At the PET-OMat-S (machine-learned potential) level, HfTa2NbC3 [R3m, #160] shows a conventional cell volume (hexagonal axes, Z = 3) of 271.2 Å³.
According to PET-OMat-S (machine-learned potential), 3R-AgGaO2 has a conventional cell volume (hexagonal axes) of 150.1 Å³ and a number of atoms in the cell of 12.
At the DFT (PBE) level, CuZnW2O8 [P2] shows a conventional cell volume of 136.4 Å³, a number of formula units Z of 1 and a volume per atom of 11.36 Å³.
At the r²SCAN+SOC level, Sc4InSnC2 [P-6m2, #187] shows a conventional cell volume (Z = 1) of 147.0 Å³ and a volume per atom of 18.38 Å³.